Computed values

- orthorhombic Y₄InGe₃ (yttrium indium germanide) [Pmm2]: DFT (r2SCAN) electric field gradient Vzz at In -11.0 ×10²¹ V/m², (Vxx − Vyy)/Vzz at the In site 0.76, magnitude of CQ(In) 205 MHz, max. NQR freq. (In) 32.6 MHz
- orthorhombic Sr₂AuGeSi₂ [Fmmm]: DFT (r2SCAN) electric field gradient Vzz at Ge 4.91 ×10²¹ V/m², (Vxx − Vyy)/Vzz at the Ge site 0.92, magnitude of CQ(Ge) 23.3 MHz, max. NQR freq. (Ge) 3.60 MHz, electric field gradient Vzz at Si 1.78 ×10²¹ V/m²
- Cs3ScS3 [C2/m]: r²SCAN+rVV10 electric field gradient Vzz at Sc 3.55 ×10²¹ V/m², (Vxx − Vyy)/Vzz at the Sc site 0.24, magnitude of CQ(Sc) 18.9 MHz, max. NQR freq. (Sc) 4.02 MHz
- monoclinic RbCd(SCN)₃ [P2₁/c]: DFT (r2SCAN) electric field gradient Vzz at Rb -2.00 ×10²¹ V/m², (Vxx − Vyy)/Vzz at the Rb site 0.72, magnitude of CQ(Rb) 6.44 MHz, max. NQR freq. (Rb) 3.49 MHz
- monoclinic TaSbO₅ [C2/c]: DFT (r2SCAN) electric field gradient Vzz at Ta -56.9 ×10²¹ V/m², (Vxx − Vyy)/Vzz at the Ta site 0.48, magnitude of CQ(Ta) 4359 MHz, max. NQR freq. (Ta) 911 MHz, electric field gradient Vzz at Sb 10.1 ×10²¹ V/m², (Vxx − Vyy)/Vzz at the Sb site 0.83
- rhombohedral Sc₂PTe [R3̄m]: DFT (r2SCAN) electric field gradient Vzz at Te 5.64 ×10²¹ V/m², (Vxx − Vyy)/Vzz at the Te site 0.00
- tetragonal Cs₂Ba(O₂)₂ [I4̄2d]: DFT (r2SCAN) electric field gradient Vzz at Cs 7.77 ×10²¹ V/m², (Vxx − Vyy)/Vzz at the Cs site 0.62, magnitude of CQ(Cs) 0.644 MHz, max. NQR freq. (Cs) 0.132 MHz, electric field gradient Vzz at Ba 12.0 ×10²¹ V/m², (Vxx − Vyy)/Vzz at the Ba site 0.00
- hexagonal V₄SnGeN₂ [P6̄m2]: DFT (r2SCAN) electric field gradient Vzz at Sn -28.4 ×10²¹ V/m², (Vxx − Vyy)/Vzz at the Sn site 0.00, electric field gradient Vzz at Ge -20.1 ×10²¹ V/m², (Vxx − Vyy)/Vzz at the Ge site 0.00, magnitude of CQ(Ge) 95.1 MHz, max. NQR freq. (Ge) 15.9 MHz
- orthorhombic Ca₂Rh₄Sn₃ intermetallic [Cmce]: DFT (r2SCAN) electric field gradient Vzz at Ca 1.67 ×10²¹ V/m², (Vxx − Vyy)/Vzz at the Ca site 0.14, magnitude of CQ(Ca) 1.64 MHz, max. NQR freq. (Ca) 0.352 MHz
- hexagonal BaCo(CO₃)F₂ [P6₃]: r²SCAN+U electric field gradient Vzz at Ba 3.24 ×10²¹ V/m², (Vxx − Vyy)/Vzz at the Ba site 0.03, magnitude of CQ(Ba) 18.5 MHz, max. NQR freq. (Ba) 9.24 MHz, electric field gradient Vzz at Co -7.42 ×10²¹ V/m², (Vxx − Vyy)/Vzz at the Co site 0.01
- tetragonal BaZn₂Sn₂O₇ (barium zinc tin oxide) [I4/mmm]: DFT (r2SCAN) electric field gradient Vzz at Ba -4.77 ×10²¹ V/m², (Vxx − Vyy)/Vzz at the Ba site 0.00, magnitude of CQ(Ba) 27.2 MHz, max. NQR freq. (Ba) 13.6 MHz, electric field gradient Vzz at Zn 2.08 ×10²¹ V/m², (Vxx − Vyy)/Vzz at the Zn site 0.00
- tetragonal RbLiZnS₂ (rubidium lithium zinc sulfide) [I4̄m2]: DFT (r2SCAN) electric field gradient Vzz at S 7.29 ×10²¹ V/m², (Vxx − Vyy)/Vzz at the S site 0.89, magnitude of CQ(S) 12.2 MHz, max. NQR freq. (S) 6.87 MHz